First-principles data

La$_2$Ir$_3$ZnSb$_4$ (#115) / r2SCAN / resistivity times mean free path along worst axis: 37.6 ×10⁻¹⁶ Ω m²
Y4ZrAl5 (P4/mmm) / r2SCAN / plasma frequency: 3.06 eV / rms Fermi velocity: 4.72 ×10⁵ m/s / resistivity times mean free path: 27.3 ×10⁻¹⁶ Ω m² / lowest plasma frequency: 2.35 eV / highest plasma frequency: 3.36 eV / resistivity times mean free path along best axis: 22.8 ×10⁻¹⁶ Ω m²
CsKGeCl6 (F-43m) / PET-OMat-S (machine-learned potential) (remark: without LO-TO splitting) / top optical phonon: 285 cm-1
CsPaAs$_2$ (#166) / r2SCAN+rVV10 / hole mass (in the ab plane): 1.1 m_e / hole mass (along c): 2.3 m_e
Hf$_3$O$_3$N$_2$ (#8), Al$_{\mathrm{Hf}}$, on the 2a site, fractional coordinates 0, 0, 0 / r2SCAN with HSE06 band edges (remark: further charges may be stable) / zero phonon line (electron capture at charge 0): 3.95 eV / relaxation energy (electron capture at charge 0): 0.92 eV / mean phonon energy (electron capture at charge 0): 56 meV / lower bound on the Huang Rhys factor (electron capture at charge 0): 16.5 / classical barrier to nonradiative capture (electron capture at charge 0): 2.48 eV / emission peak if radiative (electron capture at charge 0): 3.02 eV
AlGa$_2$S$_3$ (#8) / PBEsol+D3(BJ) (remark: doubtful: it includes the strain energy of another functional's geometry) / energy of mixing from GaS and AlS in the C2/m structure: -5.861 meV/atom
Al$_{0.55}$Hf$_{0.45}$O$_{0.757}$N$_{0.645}$ glass / r2SCAN+rVV10 (remark: a learned potential made the glass) / density: 6.74 g/cm³
CuZn$_2$F$_8$ (#2) / r2SCAN+rVV10 shifted to the HSE06 gap / calculated onset above band gap: 0.05 eV / onset of direct absorption at 10 per μm: 1.68 eV / direct absorption at 589 nm: 3.8 per μm / efficiency of an ideal solar cell 0.5 μm thick by direct absorption: 29.5 %
CoMn3N4 (I-42m) / r2SCAN / log moment slope with log volume: 1.08 / hydrostatic bulk modulus: 161 GPa
C$_8$H$_{12}$Cl$_2$N$_6$O$_4$ (#15) / r2SCAN+rVV10 / electron density of states mass: 10 m_e / effective density of conduction states at 300 K: 8.1e+20 per cm³ / distance to the next conduction band: 0.00 eV / hole mass: 5.6 m_e / hole density of states mass: 8.7 m_e / effective density of valence states at 300 K: 6.5e+20 per cm³
BaFeMo$_2$O$_8$ (#12) / r2SCAN+U / Curie temperature: 0.43 K / mean field temperature: 1.2 K / Curie Weiss temperature: 1.2 K / magnon bandwidth: 0.29 meV / spin wave stiffness: 0.32 meV Å² / exchange stiffness: 0.00 pJ/m
BaFe2Nb4O14 (P-1) / r2SCAN+U / bulk modulus: 44 GPa
Sc$_{12}$C$_5$S$_7$ (#10) / r2SCAN / net moment: 0.00 μB/atom
Sc2TeO6 (P42/mnm), Te on Sc's site / r2SCAN with HSE06 band edges (remark: further charges may be stable) / emission width at 300 K (electron capture at charge +3): 0.63 eV
C$_9$H$_9$NO$_4$ (#2) / HSE06 / calculated band gap: 3.55 eV
tetragonal magnesium platinum zinc boride (Mg2Pt5ZnB2) (P4/mbm, No. 127) / r2SCAN / nearest neighbours (Pt–B): 2.22 Å / nearest neighbours (Mg–B): 2.58 Å / nearest neighbours (Pt–Zn): 2.62 Å
Ni$_3$InGe$_2$ (#191) / r2SCAN / permittivity at 633 nm (ε1): -6.8 / permittivity at 633 nm (ε2): 16
kyawthuite (BiSbO4) (C2/c) / r2SCAN / Frohlich binding (hole): 249 meV / Frohlich binding (electron): 141 meV
La$_3$Co$_2$Zn$_4$ (#12) / r2SCAN / Neel temperature: 291 K / mean field temperature: 366 K
YCuO3 (Pnma), Ca substituting for Y, 1 in 8 / r2SCAN+D3(BJ)-ATM (remark: doubtful: it includes the strain energy of another functional's geometry) / substitution energy: 3.86 eV
Ba$_2$CuGa$_5$ (#63) / r2SCAN / mean interband ε2 from 800 to 2500 nm: 24
PtSSe (#156), uniaxially strained by -0.5% along [11$\bar{2}$0] / rev-vdW-DF2 / density of states within about 0.4 eV of the Fermi level: 0.259 states/eV per atom / energy relative to the unstrained cell: 0.173 meV/atom / uniaxial stress, positive in tension: -0.639 GPa
Pt$_2$GaB$_2$ (#148) / r2SCAN / energy of formation: -0.21 eV/atom
(100)-oriented Ti$_6$In$_2$O surface (#12), TiIn termination above 2 Ti / r2SCAN / tensile surface stress averaged over directions: 1.1 N/m
WFeRh$_2$ (#123) / r2SCAN / magnetisation: 0.42 T / spin polarisation at Fermi level: -37 %
CsSn2Cl5 (I4/mcm), electrons / r2SCAN with spin–orbit coupling / highest power factor over relaxation time (with a coefficient of at least 100 microvolt per K, 300 K): 7.2 ×10¹⁰ W/(m K² s)
GaAl$_2$P$_3$ (#9) / evGW0 from r2SCAN / least direct gap by evGW0: 3.02 eV
LaRh$_2$GaSi (#129) / r2SCAN / bulk modulus: 140 GPa
ε-TeI$_4$, under biaxial strain of -2.4% in the (001) plane / HSEsol (remark: doubtful: the step to a band edge, which was taken from another method's bands, may not hold here) / calculated smallest direct gap: 2.388 eV
Pb$_2$CdUO$_6$ (#14) / r2SCAN / energy of formation: -2.09 eV/atom
(100)-oriented Nb$_2$MoGa$_2$ surface (#127), film 10.1 angstroms in thickness / r2SCAN / calculated band gap: 0.00 eV
Mg(HSeO3)2 (P21/c), holes / HSE06 with spin–orbit coupling (remark: The holes are so heavy that they may hop rather than move in bands, which the calculation assumes) / highest power factor over relaxation time (300 K): 9.9 ×10¹⁰ W/(m K² s) / highest power factor over relaxation time (600 K): 9.2 ×10¹⁰ W/(m K² s) / highest power factor over relaxation time (900 K): 7.8 ×10¹⁰ W/(m K² s)